First-principles data

* IrHf3Zr2 (R-3m, rhombohedral): HSEsol DOS within ~0.2 eV of EF 0.807 states/eV per atom
* Ba2AsS3Br (Pnma, orthorhombic): r2SCAN+rVV10 Br quadrupolar coupling constant CQ (absolute value) 36.3 MHz, highest Br NQR frequency 18.4 MHz
* GaCaGe3 (P21/m, monoclinic): DFT (r2SCAN) ΔEf -0.27 eV per atom
* NiTa (Pnma, orthorhombic): DFT (r2SCAN) ΔEf -0.18 eV per atom
* TiMn2S4 (C2/m, monoclinic): DFT (r2SCAN) Mn phonon band center 148 cm-1, Ti phonon band center 189 cm-1, S phonon band center 235 cm-1
* K2ZrB2O6 (R-3m, rhombohedral), p-type conduction: HSE06 with spin–orbit coupling Seebeck coefficient at 300 K and a carrier concentration of 1e+18 cm⁻³ 618 uV/K, Seebeck coefficient at 300 K and a carrier concentration of 1e+19 cm⁻³ 420 uV/K, Seebeck coefficient at 300 K and a carrier concentration of 1e+20 cm⁻³ 227 uV/K, Seebeck coefficient at 300 K and a carrier concentration of 1e+21 cm⁻³ 58 uV/K
* Zn2Cd2MgS5 (Imm2, orthorhombic), (001)-plane biaxial strain: -1%: DFT (r2SCAN) (remark: without LO-TO splitting) ω_max(Γ) 397 cm-1
* monazite lanthanum(III) phosphate: DFT (r2SCAN) effective hole mass parallel to b 2.1 m0, hole mass 8° off the a-axis 5.7 m0, m* of holes at 8° from the normal to (001) 6.8 m0
* In6P4SbAs (C222, orthorhombic): DFT (r2SCAN) compression modulus 61 GPa
* ordered ferroelectric hafnium zirconate, neutral O vacancy (on the site with bonds of Hf 2.12, Zr 2.15, Hf 2.24, Zr 2.26 Å), neutral charge state: CCSD(T) embedded in RPA+ (remark: this method missed its lab check) formation energy referenced to half an isolated O2 molecule 6.81 eV
* Mg6RhIr2 (P-3m1): DFT (r2SCAN) density of states at the Fermi energy including spin-orbit interaction 0.33 per eV per atom, cohesive energy with SOC 3.50 eV per atom
* Cs2SrCdI6 (R3), (11-20) surface: r2SCAN+rVV10 (remark: perhaps lowered by a distortion) surface energy γ 0.15 J m⁻²
* W3Te2Se4 (P-6m2, hexagonal), F substituting for Te, growth conditions giving the lowest defect formation energy: r2SCAN+rVV10 with HSE06 band edges formation energy (charge +1, Fermi level at VBM) 0.63 eV, formation energy (charge 0, Fermi level at VBM) 1.67 eV, formation energy (charge -1, Fermi level at VBM) 3.04 eV
* LiSn (P2/m): DFT (r2SCAN) elastic constant C46 -0.7 GPa
* cubic CdS(110)/cubic CdSe(110): r2SCAN+rVV10 separation work 1.02 J m⁻², smallest cross-interface atomic separation 2.55 Å
* FeGdO4 (I41/amd, tetragonal): r2SCAN+U theoretical minimum direct band gap 0.74 eV